Computed values

Ca11Al14O32 (C2, #5), neutral oxygen vacancy, Wyckoff 4c, x = 0.22, y = 0.3, z = 0.63, oxygen-rich by r²SCAN => unrelaxed formation energy 6.16 eV, change of net moment 0.0 μB
CaMn7O12 (Im-3, #204), neutral oxygen vacancy, oxygen-rich environment by r2SCAN+U => unrelaxed formation energy 3.96 eV, change of net moment 2 μB
BiTi8O7 (Cmmm, #65), neutral titanium vacancy, Ti-rich environment, lattice site 4h, frac. coords 0.33 0 0.5 by r²SCAN => unrelaxed formation energy 1.86 eV
MnSc2Se4 (Fd-3m), neutral Mn vacancy, Mn-rich by r²SCAN => unrelaxed formation energy 3.61 eV
β-TiCu4, neutral copper vacancy, Wyckoff 4c, x = 0.17, y = 0.25, z = 0.7, copper-rich by r²SCAN => unrelaxed formation energy 1.27 eV, change of net moment 0.0 μB
CuMgF5 (C2/c, #15), neutral magnesium vacancy, magnesium-rich environment by r²SCAN => unrelaxed formation energy 13.60 eV, change of net moment 2 μB
chalcopyrite InAlAs2 (I-42d, #122), neutral arsenic vacancy, arsenic-rich environment by r2SCAN+rVV10 => unrelaxed formation energy 4.23 eV, change of net moment 1 μB
In8SbAs7 (F-43m), neutral Sb vacancy, Sb-rich by r2SCAN+rVV10 => unrelaxed formation energy 3.16 eV